Compound  Symmetry  Functional  Remark  Result
B₂Ni₂Y  Fddd  PET-MAD-S 1.6 (machine-learned potential)  doubtful: it relaxed to a cell whose proportions differ from the given one's by over 8%  V/N 12.3 Å³/atom
Au₂MgPd  P4/mmm  DFT-r2SCAN  -  critical temperature for superconductivity with Coulomb parameter μ* = 0.10 0.00 K; critical temperature for superconductivity with Coulomb parameter μ* = 0.16 0.00 K